First-principles data

crystal	symmetry	method	remark	result
K₂ThSnS₄ (potassium thorium tin sulfide)	P2/m, monoclinic	rev-vdW-DF2	-	unit cell volume 221.6 Å³; number of formula units Z 1; volume per atom 27.70 Å³
(O₂)Bi₂F₇	C2/m, monoclinic	r²SCAN+rVV10	-	conventional cell volume 469.5 Å³; number of formula units Z 2; volume per atom 21.34 Å³
HfMo₃O₈ (hafnium molybdenum oxide)	Immm, orthorhombic	GGA-PBE	-	cell volume 285.6 Å³; number of atoms in the cell 24
YPdGaO₄ (yttrium palladium gallium oxide)	I4mm, tetragonal	MACE-MPA-0 (machine-learned potential)	-	unit cell volume (Z = 2) 179.5 Å³
Zr4CoSi	P4/mcc	GGA-PBE	-	cell volume 227.8 Å³; number of formula units Z 2
LaTiPd₂Zn intermetallic	I4̄m2, tetragonal	HSE	-	cell volume V (10 atoms) 199.3 Å³
Rb₄FeS₄ (rubidium iron sulfide)	P4₂/nmc, tetragonal	r²SCAN+rVV10	-	unit cell volume 562.9 Å³; number of atoms in the cell 18; volume per atom 31.27 Å³
Co₁₆GeP₅	P1̄, triclinic	GGA-PBE	-	unit cell volume 236.5 Å³; number of atoms in the cell 22
ScIn₅Sb₂Te₄	P1, triclinic	SevenNet-l3i5 (machine-learned potential)	-	volume of the conventional unit cell 359.4 Å³; number of formula units Z 1; volume per atom 29.95 Å³
ordered In₀.₅Ga₀.₅BAs₂	Cm, monoclinic	SCAN	-	unit cell volume (16 atoms) 301.1 Å³
AuAlGa intermetallic	F4̄3m, cubic	GGA-PBEsol	-	cell volume (Z = 4) 218.0 Å³
cubic perovskite PbSnO₃	-	LDA	-	cell volume V 66.00 Å³; number of atoms in the cell 5
HfTi4C5	I4/m	r²SCAN	-	cell volume V 212.9 Å³; number of atoms in the cell 20
Sn₄GeTe₅	I4, tetragonal	GGA-PBEsol	-	cell volume V 603.2 Å³; number of formula units Z 2; volume per atom 30.16 Å³
La₂Pd₅Zn₁₂ intermetallic	R3̄m, rhombohedral	r²SCAN	-	cell volume V (hexagonal axes) 951.9 Å³; number of formula units Z 3
hexagonal WSi₂	P6₄22, hexagonal	GGA-PBE	-	cell volume V (Z = 3) 122.5 Å³
ThFe₃Al₂ intermetallic	Cmmm, orthorhombic	r²SCAN	-	volume of the unit cell 198.8 Å³; number of atoms in the cell 12
MgGaAlO₄ (magnesium gallium aluminum oxide)	R3m, rhombohedral	GGA-PBEsol	-	cell volume V (hexagonal axes, Z = 3) 213.8 Å³; volume per atom 10.18 Å³
ordered Zn₀.₅Cd₀.₅Ni₂O₄	F4̄3m, cubic	LDA	-	cell volume 555.5 Å³; number of atoms in the cell 56; volume per atom 9.919 Å³
spinel ZnRh₂O₄	-	r²SCAN	-	unit cell volume (56 atoms) 619.4 Å³
SrW₃ intermetallic	Cmcm, orthorhombic	r²SCAN	-	unit cell volume 4243 Å³; number of atoms in the cell 160; volume per atom 26.52 Å³
SrMgSb (strontium magnesium antimonide)	I4/mmm, tetragonal	SOGGA	-	volume of the conventional unit cell (Z = 4) 343.2 Å³
B2 HfCo	Pm-3m	SCAN	not the ground state	unit-cell volume 31.05 Å³; number of atoms in the cell 2
ScGaN₂ (scandium gallium nitride)	P3m1, trigonal	GGA-PBEsol	-	unit cell volume 51.00 Å³; number of formula units Z 1